Crystal & Space group & Case & Theory & Remark & Result \\
\hline
PbAs2O6 & P-31m & holes & r²SCAN+SOC & - & Seebeck coefficient at 600 K (doping 1e+18 per cm³) 601 μV/K; Seebeck coefficient at 600 K (doping 1e+19 per cm³) 404 μV/K; Seebeck coefficient at 600 K (doping 1e+20 per cm³) 216 μV/K; Seebeck coefficient at 600 K (doping 1e+21 per cm³) 92 μV/K \\
triclinic CaSn2O5 (calcium tin oxide) & #2 & n-type conduction & HSE06+SOC & - & Seebeck coefficient at 600 K (doping 1e+18 per cm³) -442 μV/K; Seebeck coefficient at 600 K (doping 1e+19 per cm³) -249 μV/K; Seebeck coefficient at 600 K (doping 1e+20 per cm³) -91 μV/K \\
tetragonal silver orthophosphate & #121 & p-type carriers & HSE06+SOC & - & Seebeck coefficient at 600 K (doping 1e+18 per cm³) 750 μV/K; Seebeck coefficient at 600 K (doping 1e+19 per cm³) 552 μV/K; Seebeck coefficient at 600 K (doping 1e+20 per cm³) 355 μV/K; Seebeck coefficient at 600 K (doping 1e+21 per cm³) 168 μV/K \\
half-Heusler IrSbTi & - & p-type carriers & r²SCAN+SOC & The undoped crystal's own electrons and holes change the coefficient by 10 μV/K or more up to 10¹⁹ per cm³ at 900 K, and the second set's often at heavier doping and lower temperature too. Those values hang on the gap, and on giving electrons and holes the same relaxation time. HSE06 gives these bands a gap of 1.59 eV & Seebeck coefficient at 600 K (doping 1e+18 per cm³) 669 μV/K; Seebeck coefficient at 600 K (doping 1e+19 per cm³) 472 μV/K; Seebeck coefficient at 600 K (doping 1e+20 per cm³) 280 μV/K; Seebeck coefficient at 600 K (doping 1e+21 per cm³) 130 μV/K \\
cubic Ba2GeO6Zr & #225 & p-type carriers & r²SCAN+SOC & - & Seebeck coefficient at 600 K (doping 1e+18 per cm³) 816 μV/K; Seebeck coefficient at 600 K (doping 1e+19 per cm³) 618 μV/K; Seebeck coefficient at 600 K (doping 1e+20 per cm³) 420 μV/K; Seebeck coefficient at 600 K (doping 1e+21 per cm³) 224 μV/K \\
monoclinic CaGe2MgO6 & #15 & n-type conduction & HSE06+SOC & - & Seebeck coefficient at 600 K (doping 1e+18 per cm³) -468 μV/K; Seebeck coefficient at 600 K (doping 1e+19 per cm³) -273 μV/K; Seebeck coefficient at 600 K (doping 1e+20 per cm³) -107 μV/K \\
AuIn5S8 & F-43m & electrons & r²SCAN+SOC & The undoped crystal's own electrons and holes change the coefficient by 10 μV/K or more up to 10¹⁸ per cm³ at 300 K, up to 10¹⁹ at 600 K and up to 10¹⁹ at 900 K, and the second set's often at heavier doping and lower temperature too. Those values hang on the gap, and on giving electrons and holes the same relaxation time. r2SCAN usually makes a gap too narrow. HSE06 gives these bands a gap of 0.56 eV & Seebeck coefficient at 600 K (doping 1e+18 per cm³) -83 μV/K; Seebeck coefficient at 600 K (doping 1e+19 per cm³) -87 μV/K; Seebeck coefficient at 600 K (doping 1e+20 per cm³) -46 μV/K \\
triclinic Cd3Na2O14P4 & #2 & n-type conduction & r²SCAN+SOC & - & Seebeck coefficient at 600 K (doping 1e+18 per cm³) -487 μV/K; Seebeck coefficient at 600 K (doping 1e+19 per cm³) -291 μV/K; Seebeck coefficient at 600 K (doping 1e+20 per cm³) -119 μV/K \\
tetragonal lanthanum oxychloride & - & p-type carriers & HSE06+SOC & - & Seebeck coefficient at 600 K (doping 1e+18 per cm³) 800 μV/K; Seebeck coefficient at 600 K (doping 1e+19 per cm³) 601 μV/K; Seebeck coefficient at 600 K (doping 1e+20 per cm³) 405 μV/K; Seebeck coefficient at 600 K (doping 1e+21 per cm³) 218 μV/K \\
Cd2Sn2Sb3P & C2 & holes & r²SCAN+SOC & The undoped crystal's own electrons and holes change the coefficient by 10 μV/K or more up to 10¹⁸ per cm³ at 300 K, up to 10¹⁹ at 600 K and up to 10²⁰ at 900 K, and the second set's often at heavier doping and lower temperature too. Those values, of which some even have their sign reversed, hang on the gap, and on giving electrons and holes the same relaxation time. r2SCAN usually makes a gap too narrow. HSE06 gives these bands a gap of 0.26 eV & Seebeck coefficient at 600 K (doping 1e+21 per cm³) 62 μV/K \\
cubic Ba2DyBiO6 (barium dysprosium bismuth oxide) & #225 & p-type carriers & r²SCAN+SOC & - & Seebeck coefficient at 600 K (doping 1e+18 per cm³) 820 μV/K; Seebeck coefficient at 600 K (doping 1e+19 per cm³) 622 μV/K; Seebeck coefficient at 600 K (doping 1e+20 per cm³) 424 μV/K; Seebeck coefficient at 600 K (doping 1e+21 per cm³) 228 μV/K \\
tetragonal Ba4CuO12W2Y & #123 & p-type carriers & r²SCAN+SOC & The undoped crystal's own electrons and holes change the coefficient by 10 μV/K or more up to 10²⁰ per cm³ at 300 K, up to 10²¹ at 600 K and up to 10²¹ at 900 K, and the second set's often at heavier doping and lower temperature too. Those values, of which some even have their sign reversed, hang on the gap, and on giving electrons and holes the same relaxation time. r2SCAN usually makes a gap too narrow. HSE06 gives these bands a gap of 1.37 eV & Seebeck coefficient at 600 K (doping 1e+18 per cm³) -57 μV/K; Seebeck coefficient at 600 K (doping 1e+19 per cm³) -48 μV/K; Seebeck coefficient at 600 K (doping 1e+20 per cm³) 49 μV/K; Seebeck coefficient at 600 K (doping 1e+21 per cm³) 150 μV/K \\